{"formula": "CdZn2Te3", "sg": "Imm2", "xc": "r2SCAN+rVV10", "B0 [GPa]": 49}
{"formula": "cubic potassium hexabromotellurate", "xc": "r2SCAN+rVV10", "elastic shear modulus [GPa]": 8.3, "modulus of elasticity in tension [GPa]": 21.6, "Poisson's ratio": 0.29, "mass density [g/cm3]": 3.80, "bulk modulus of elasticity [GPa]": 17.4, "universal anisotropy": 0.34}
{"formula": "diamond (carbon)", "case": "point defect Al_C", "xc": "HSE06 hybrid DFT", "net magnetic moment of the defect with charge +1 [Bohr magnetons]": 2, "net magnetic moment of the defect with charge 0 [Bohr magnetons]": 1, "net magnetic moment of the defect with charge -1 [Bohr magnetons]": 0}
{"formula": "CaNSr", "sg": "C2/m, no. 12", "xc": "r2SCAN+rVV10", "elastic shear modulus [GPa]": 13.0, "modulus of elasticity in tension [GPa]": 34.3, "Poisson's ratio": 0.32, "mass density [g/cm3]": 2.96, "bulk modulus of elasticity [GPa]": 29.9, "universal anisotropy": 13}
{"formula": "AuInS2", "sg": "P42/m, no. 84", "xc": "DFT (PBEsol)", "lowest Γ-point phonon frequency excluding acoustic modes (imaginary reported as negative) [cm-1]": 41.91, "one-third of the trace of the high-frequency dielectric tensor": 5.112, "zero-frequency electronic refractive index (directional average)": 2.261, "Δn (ne − no)": 0.162}
{"formula": "YMgGaS4", "sg": "Imma", "xc": "r2SCAN meta-GGA", "vibrational free energy F_vib at T = 50 K [meV/atom]": 39, "vibrational free energy F_vib at T = 100 K [meV/atom]": 36, "vibrational free energy F_vib at T = 200 K [meV/atom]": 22, "vibrational free energy F_vib at T = 298 K [meV/atom]": -3, "vibrational free energy F_vib at T = 600 K [meV/atom]": -120, "vibrational free energy F_vib at T = 1000 K [meV/atom]": -334}
{"formula": "HfTaSi2", "sg": "P4/mmm", "case": "on the lattice of HfTaAl2", "xc": "r2SCAN meta-GGA", "mean nearest-neighbor separation [Å]": 2.908, "mean distance d_avg of the 12 nearest atoms from the Si site [Å]": 2.914}
{"formula": "CoNb2", "sg": "I4/mcm, no. 140", "xc": "r2SCAN meta-GGA", "bare plasma frequency ωpl [eV]": 3.73, "Fermi-surface rms average of vF [×10⁵ m/s]": 3.21, "ρ0λ product [×10⁻¹⁶ Ω m²]": 12.6, "lowest free-carrier plasma energy [eV]": 3.71, "maximum plasma energy ħω_p [eV]": 3.74, "ρλ product along the best axis [×10⁻¹⁶ Ω m²]": 11.6}